Computed values

Crystal & Space group & Case & Functional & Result \\
\hline
zinc-blende BP & F-43m & at 300 K & r2SCAN & cubic anharmonicity of the forces at classical thermal amplitudes as a percentage of the harmonic term 11; percentage contribution of four-phonon processes to the scattering of heat-carrying phonons 2; wave-like tunneling share of κ$_{L}$ in percent 0.00 \\
Bi$_{8}$O$_{8}$Te$_{3}$S & #123 & - & PBEsol & electronic density of states near the Fermi level (within about 0.4 eV) 0.049 states/eV per atom; E$_{mix}$ (ref. Bi$_{2}$O$_{2}$S and Bi$_{2}$O$_{2}$Te, both Pnnm) 11.92 meV/atom \\
barium metasilicate (BaSiO$_{3}$) & #15 & (10$\bar{1}$) surface plane, O-terminated, with Ba beneath, from the bulk band edges & HSE06 & E$_{vac}$ − E$_{VBM}$ 7.41 eV \\
alpha-yttrium fluorosulfide & #129 & p-type conduction & r2SCAN + spin-orbit coupling & maximum power factor per unit relaxation time (PF/τ) at 300 K 11 ×10¹⁰ W/(m K² s); maximum power factor per unit relaxation time (PF/τ) at 600 K 34 ×10¹⁰ W/(m K² s); maximum power factor per unit relaxation time (PF/τ) at 900 K 58 ×10¹⁰ W/(m K² s) \\